| Crystal | Space group | Method | Unit cell volume [Å³] | Number of atoms in the cell |
|---|---|---|---|---|
| rubidium tetrafluoridobromate(III) | I4/mcm | r2SCAN meta-GGA | 469.9 | 24 |